Computed values

DFT-r2SCAN gives B2 PtZr an rms Fermi velocity of 6.07 10⁵ m/s, an ωp,a of 6.93 eV, a Drude plasma frequency for E ∥ b of 6.93 eV and a c-axis plasma frequency of 6.93 eV.
DFT-r2SCAN predicts that Mg2B (P-3m1) has an rms Fermi velocity of 8.84 10⁵ m/s, an ωp,a of 6.26 eV, a Drude plasma frequency for E ∥ b of 6.26 eV and a c-axis plasma frequency of 5.27 eV.
DFT-r2SCAN predicts that Cu3SrSb2 (C2/m) has an rms Fermi velocity of 5.78 10⁵ m/s, an ωp,a of 2.33 eV, a Drude plasma frequency for E ∥ b of 3.91 eV and a c-axis plasma frequency of 3.36 eV.